With r2SCAN+rVV10, we obtain for a neutral vacant Cu site (Va_Cu) in SrBiCuSe₃ [P2₁/m, #11] (Cu-rich) an unrelaxed defect formation energy of 0.39 eV.
With DFT-r2SCAN, we obtain for a neutral vacant Ag site (Va_Ag) in Sc₄PdAg₃ [P4/mmm, #123] (site 2h at 0.5 0.5 0.25, Ag-rich) an unrelaxed defect formation energy of 1.47 eV and a change in net magnetic moment of 0.0 μB.
With r2SCAN+rVV10, we obtain for a neutral vacant S site (Va_S) in In₄Se₃S [P6₃mc, #186] (S-rich) an unrelaxed defect formation energy of 3.12 eV and a change in net magnetic moment of 0.0 μB.
With DFT-r2SCAN, we obtain for a neutral vacant La site (Va_La) in high-temperature LaIr₂Si₂ (La-rich) an unrelaxed defect formation energy of 4.72 eV and a change in net magnetic moment of 0.0 μB.
With r2SCAN+rVV10, we obtain for a neutral vacant O site (Va_O) in massicot (PbO) (O-rich) an unrelaxed defect formation energy of 3.84 eV and a change in net magnetic moment of 0.0 μB.
With DFT-r2SCAN, we obtain for a neutral vacant Mo site (Va_Mo) in κ-Zr₉Mo₄Ni (site 2a at 0 0 0, Mo-rich) an unrelaxed defect formation energy of 3.30 eV.
With DFT-r2SCAN, we obtain for a neutral vacant Ni site (Va_Ni) in MnNiP [P6̄2m, #189] (Ni-rich) an unrelaxed defect formation energy of 1.20 eV.
With DFT-r2SCAN, we obtain for a neutral vacant Nb site (Va_Nb) in Nb₂Se₃ [P2₁/m, #11] (site 2e at 0.32 0.25 0.5, Nb-rich) an unrelaxed defect formation energy of 2.54 eV.